First-principles data

With r2SCAN+rVV10, we obtain for C₁₃H₁₃NO₄ [P1̄] a nearest neighbours (H–O) of 0.99 Å, a nearest neighbours (H–N) of 1.07 Å, a nearest neighbours (C–H) of 1.08 Å, a nearest neighbours (C–O) of 1.26 Å and a nearest neighbours (C–C) of 1.38 Å.

Calculations on ScZr2PdCu2Al3 [Amm2] with hybrid DFT (HSE06) yield a computed band gap of 0.00 eV.

With DFT (PBEsol), we obtain for LiSrCuF6 [P312] an energy of formation of -2.60 eV per atom.

With hybrid DFT (HSE06), we obtain for Cu2AlSe3 [Cc] a computed band gap of 0.00 eV.

Calculations on ZnTe(110)/CuCrO₂(11̄02), fit 2 with r2SCAN+rVV10 yield a work of separation of 0.765 J/m², a shortest distance across of 2.05 Å and an interface dipole of 0.375 eV.

With hybrid DFT (HSE06), we obtain for a configurationally random alloy of HfSSe [P3̄m1] a computed band gap with spin-orbit coupling of 1.43 eV, a least direct gap at the points calculated of 2.48 eV and a computed gap bowing of 0.19 eV.

With r2SCAN+rVV10, we obtain for In₂K₂Se₆Sn [C2/m] an energy of formation of -0.90 eV per atom.

With hybrid DFT (HSE06), we obtain for Ba4SSe3 [R-3m] a computed smallest direct gap of 3.124 eV.

Calculations on the (Na_{Ca}–v_{Ca}) defect complex in fluorite CaF₂ with DFT (r2SCAN) (remark: the host may rearrange around Na_Ca–v_Ca(-1)) yield a transition level above valence band (-1/-2) of 1.29 eV.

With evGW0@r2SCAN, we obtain for ordered In₀.₅Ga₀.₅BAs₂ [P1] (-0.75% biaxial strain in the (001) plane) a computed band gap of 0.67 eV.

Calculations on I₄SnV [C2/m] with r2SCAN+U+rVV10 yield an exfoliation energy of 12.0 meV/Å², an exfoliation energy of 64 meV/atom and an exfoliation energy from a better stacking of 12.4 meV/Å².

Calculations on CuAl [Pmmn] with DFT (r2SCAN) yield an interband ε2 (3 eV) of 18 and an interband ε2 (5 eV) of 7.0.

Calculations on ordered Ta₀.₅Nb₁.₅Ni [Fmm2] with DFT (PBEsol) yield a longitudinal speed of sound in a polycrystal of 5.431 km/s, a transverse speed of sound in a polycrystal of 2.599 km/s and an elastic Debye temperature of 351.0 K.

Calculations on Ba₂F₃I [P3̄m1] with DFT (r2SCAN) yield a nearest neighbours (Ba–F) of 2.61 Å, a nearest neighbours (F–F) of 2.86 Å and a nearest neighbours (Ba–I) of 3.68 Å.

Calculations on BiSbTe₄Tl₂ [P2/m] with r2SCAN+rVV10 shifted to the HSE06 gap yield a refractive index at 589 nm (at 29° from a) of 6.81, a refractive index at 589 nm (at 47° from c) of 7.08 and a refractive index at 589 nm (along b) of 6.97.

With r2SCAN+D3(BJ), we obtain for S₈SnTi₂Zr [P2/m] (+1.5% biaxial strain in the (001) plane, other dimensions held) an energy relative to the unstrained cell of 4.906 meV/atom and a mean in-plane stress, positive in tension of 2.403 GPa.

Calculations on CaRbSb [P4/nmm] (at 600 K) with r2SCAN+rVV10 yield a lattice thermal conductivity of 0.79 W/(m K), an isotopically pure lattice thermal conductivity of 0.80 W/(m K), a lattice thermal conductivity in 100 nm grains of 0.67 W/(m K), a lattice thermal diffusivity of 0.77 mm²/s, an isochoric heat capacity of 1.02 MJ/(m³ K) and a heat capacity weighted anharmonic linewidth percent of frequency of 6.3.

With DFT (r2SCAN), we obtain for LaInO3 [P21/m] an isochoric specific heat at 298 K of 0.343 J/(g K).

Calculations on Ca4Ir3 [C2/c] with DFT (r2SCAN) yield a resistivity times mean free path along worst axis of 48.0 ×10⁻¹⁶ Ω m².

With DFT (r2SCAN), we obtain for Bi₂Ni₄Sb₂Ti₃ [I4̄2m] (at 600 K) a lattice thermal conductivity within one 100 nm grain (a) of 2.5 W/(m K), a lattice thermal conductivity within one 100 nm grain (b) of 2.5 W/(m K) and a lattice thermal conductivity within one 100 nm grain (c) of 2.2 W/(m K).

With r2SCAN+D3(BJ), we obtain for Ca₂O₃V [Immm] (-1.6% uniaxial strain along [010]) a largest spin moment on one atom of 2.316 μB, an energy relative to the unstrained cell of 2.948 meV/atom and a uniaxial stress, positive in tension of -5.030 GPa.

With r2SCAN+SOC, we obtain for electrons as charge carriers in B₁₂H₁₂Na₂ [P2₁/c] a Seebeck coefficient at 900 K (doping 1e+18 per cm³) of -561 μV/K, a Seebeck coefficient at 900 K (doping 1e+19 per cm³) of -364 μV/K and a Seebeck coefficient at 900 K (doping 1e+20 per cm³) of -178 μV/K.

Calculations on the Hf₂N₂S(011̄1)/MgPdF₆(011̄2) heterojunction with r2SCAN+rVV10 with HSE06 band edges yield a valence offset (film less substrate) of 3.35 eV and a conduction offset (film less substrate) of 0.867 eV.

Calculations on normal spinel CoGa₂O₄ (double counting: following, bands: pbesol, kelvin: 600) with PBEsol+DMFT at 600 K with no U on the anions, paramagnetic yield a paramagnet's gap by DMFT of 2.01 eV, a paramagnet's largest lasting local moment along one axis by DMFT of 2.83 μB and a largest instantaneous local moment along one axis by DMFT of 2.86 μB. Experiment gives CoGa2O4 (spinel, Fd-3m) an optical gap of 3.55 eV (single crystal, ellipsometry).